## φ-Mn3Al10
r2SCAN results
isochoric heat capacity (50 K): 30 J/(mol K)
isochoric heat capacity (100 K): 133 J/(mol K)
isochoric heat capacity (200 K): 248 J/(mol K)
isochoric heat capacity (298 K): 286 J/(mol K)
isochoric heat capacity (600 K): 313 J/(mol K)
isochoric heat capacity (1000 K): 321 J/(mol K)

## Hf2ON2 (I4/mmm)
r2SCAN results
isochoric heat capacity (50 K): 18.0 J/(mol K)
isochoric heat capacity (100 K): 44.5 J/(mol K)
isochoric heat capacity (200 K): 75.5 J/(mol K)
isochoric heat capacity (298 K): 93.5 J/(mol K)
isochoric heat capacity (600 K): 114.5 J/(mol K)
isochoric heat capacity (1000 K): 120.5 J/(mol K)

## ordered Sr0.75Ca0.25S (Cmmm, no. 65)
r2SCAN+rVV10 results
isochoric heat capacity (50 K): 12.4 J/(mol K)
isochoric heat capacity (100 K): 30.8 J/(mol K)
isochoric heat capacity (200 K): 43.6 J/(mol K)
isochoric heat capacity (298 K): 46.8 J/(mol K)
isochoric heat capacity (600 K): 49.2 J/(mol K)
isochoric heat capacity (1000 K): 49.6 J/(mol K)

## LiMnFeF6 (P321, no. 150)
r2SCAN+U results
isochoric heat capacity (50 K): 29.7 J/(mol K)
isochoric heat capacity (100 K): 87.3 J/(mol K)
isochoric heat capacity (200 K): 160.2 J/(mol K)
isochoric heat capacity (298 K): 189.9 J/(mol K)
isochoric heat capacity (600 K): 215.1 J/(mol K)
isochoric heat capacity (1000 K): 220.5 J/(mol K)

## Mo4Ni2C (Fd-3m, no. 227)
r2SCAN results
isochoric heat capacity (50 K): 28.7 J/(mol K)
isochoric heat capacity (100 K): 85.4 J/(mol K)
isochoric heat capacity (200 K): 133.7 J/(mol K)
isochoric heat capacity (298 K): 151.2 J/(mol K)
isochoric heat capacity (600 K): 168.0 J/(mol K)
isochoric heat capacity (1000 K): 172.2 J/(mol K)

## In2Te2Se (Cc, no. 9)
r2SCAN+rVV10 results
isochoric heat capacity (50 K): 63.0 J/(mol K)
isochoric heat capacity (100 K): 97.5 J/(mol K)
isochoric heat capacity (200 K): 116.5 J/(mol K)
isochoric heat capacity (298 K): 121.0 J/(mol K)
isochoric heat capacity (600 K): 123.5 J/(mol K)
isochoric heat capacity (1000 K): 124.5 J/(mol K)

## Cu2ZnO3 (Pmmn, no. 59)
r2SCAN results
isochoric heat capacity (50 K): 22.2 J/(mol K)
isochoric heat capacity (100 K): 55.8 J/(mol K)
isochoric heat capacity (200 K): 100.8 J/(mol K)
isochoric heat capacity (298 K): 122.4 J/(mol K)
isochoric heat capacity (600 K): 141.6 J/(mol K)
isochoric heat capacity (1000 K): 147.0 J/(mol K)

## NaO2 (Pnnm, no. 58)
r2SCAN results
isochoric heat capacity (50 K): 15.0 J/(mol K)
isochoric heat capacity (100 K): 38.7 J/(mol K)
isochoric heat capacity (200 K): 57.0 J/(mol K)
isochoric heat capacity (298 K): 62.7 J/(mol K)
isochoric heat capacity (600 K): 69.6 J/(mol K)
isochoric heat capacity (1000 K): 72.6 J/(mol K)
expt.: NaO2 (Fm-3m): heat capacity 72.1 J/(mol K) (298 K)